Calculated properties

CuAu-ordered InGaSb2 | PET-OMat-S+D3(BJ) (machine-learned potential) | volume of the conventional unit cell: 127.4 Å³ | number of formula units Z: 1
HfTa4CN4 in R3m | MACE-MPA-0 (machine-learned potential) | volume of the conventional unit cell (hexagonal axes): 334.5 Å³ | number of formula units Z: 3
SrB2C2 in #140 | GAM | volume of the conventional unit cell (20 atoms): 239.2 Å³ | volume per atom: 11.96 Å³
Sb2AsClI2 in #26 | DFT (LDA) | volume of the conventional unit cell (Z = 2): 358.1 Å³
Li4Ca2Si2S3 in #166 | DFT (r2SCAN) | volume of the conventional unit cell (hexagonal axes): 622.7 Å³ | number of formula units Z: 3
PbHgSTe in Cm | DFT (r2SCAN) | volume of the conventional unit cell (16 atoms): 474.8 Å³
KSrCeSbO6 in F-43m | DFT (r2SCAN) | volume of the conventional unit cell: 589.6 Å³ | number of formula units Z: 4 | volume per atom: 14.74 Å³
TiAu2In in Fm-3m | PET-OMAD-S (machine-learned potential) | volume of the conventional unit cell: 282.0 Å³ | number of atoms in the cell: 16 | volume per atom: 17.62 Å³
lithium cadmium tin antimonide Li2Cd3SnSb4 in #123 | DFT (r2SCAN) | volume of the conventional unit cell: 244.8 Å³ | number of atoms in the cell: 10
titanium vanadium fluoride Ti3V2F15 in #10 | r2SCAN+U | volume of the conventional unit cell (Z = 1): 310.4 Å³ | volume per atom: 15.52 Å³
Ga2Al2PSb3 in #8 | DFT (LDA) | volume of the conventional unit cell: 412.9 Å³ | number of formula units Z: 2 | volume per atom: 25.81 Å³
Rb2MoOCl5 in #107 | DFT (PBEsol) | volume of the conventional unit cell (18 atoms): 477.9 Å³
indium(II) telluride (InTe) in #71 | DFT (r2SCAN) | volume of the conventional unit cell: 241.2 Å³ | number of atoms in the cell: 8
ZrTiVO6 in C2 | r2SCAN+U | volume of the conventional unit cell (Z = 2): 197.3 Å³ | volume per atom: 10.96 Å³
potassium lanthanum ruthenium oxide KLaRu2O6 in #123 | DFT (PBE) | volume of the conventional unit cell (10 atoms): 123.6 Å³
intermetallic Ti3Pd5In in #129 | DFT (r2SCAN) | volume of the conventional unit cell: 286.9 Å³ | number of formula units Z: 2